When Y5As4S in I4/m is calculated with r2SCAN, the real permittivity ε′ at 633 nm is 9.5 and the optical dielectric constant (imaginary part, 633 nm) is 6.2. We ran r2SCAN on CaNi12P6 in R-3m and found that its real permittivity ε′ at 633 nm is 0.10 and its optical dielectric constant (imaginary part, 633 nm) is 13. We ran r2SCAN on MgPdP in P-62m and found that its real permittivity ε′ at 633 nm is 3.7 and its optical dielectric constant (imaginary part, 633 nm) is 4.8. When Hf4SnSi in P4/mcc is calculated with r2SCAN, the real permittivity ε′ at 633 nm is 3.3 and the optical dielectric constant (imaginary part, 633 nm) is 18. When Ca2Ir3Sn in R-3m is calculated with r2SCAN, the real permittivity ε′ at 633 nm is -16 and the optical dielectric constant (imaginary part, 633 nm) is 20. When ordered Ba0.2Sr0.8Mg in P4/mmm is calculated with r2SCAN, the real permittivity ε′ at 633 nm is -3.7 and the optical dielectric constant (imaginary part, 633 nm) is 12. When Ca2PtZn3Ge4 in P-4m2 is calculated with r2SCAN, the real permittivity ε′ at 633 nm is 0.10 and the optical dielectric constant (imaginary part, 633 nm) is 14. When SrMgZnGa2 in I-4m2 is calculated with r2SCAN, the real permittivity ε′ at 633 nm is 6.8 and the optical dielectric constant (imaginary part, 633 nm) is 20. When ScHf3Ni2 in Pmc21 is calculated with r2SCAN, the real permittivity ε′ at 633 nm is 1.2 and the optical dielectric constant (imaginary part, 633 nm) is 19. When In5PtRh4 in P4/mmm is calculated with r2SCAN, the real permittivity ε′ at 633 nm is -1.1 and the optical dielectric constant (imaginary part, 633 nm) is 13. When H4HfLu in P4/mmm is calculated with r2SCAN, the real permittivity ε′ at 633 nm is 1.5 and the optical dielectric constant (imaginary part, 633 nm) is 11. When AlAuSr in P2_13 is calculated with r2SCAN, the real permittivity ε′ at 633 nm is -5.7 and the optical dielectric constant (imaginary part, 633 nm) is 18. We ran r2SCAN on Ni2RuSc3 in P4/mmm and found that its real permittivity ε′ at 633 nm is -1.9 and its optical dielectric constant (imaginary part, 633 nm) is 11. We ran r2SCAN on Mn3PtTi4 in Pmmm and found that its real permittivity ε′ at 633 nm is 3.6 and its optical dielectric constant (imaginary part, 633 nm) is 25. When PtRhRu in Pmmn is calculated with r2SCAN, the real permittivity ε′ at 633 nm is -34 and the optical dielectric constant (imaginary part, 633 nm) is 37. We ran r²SCAN+rVV10 on Au2BiSb2 in R-3m and found that its real permittivity ε′ at 633 nm is -7.5 and its optical dielectric constant (imaginary part, 633 nm) is 22.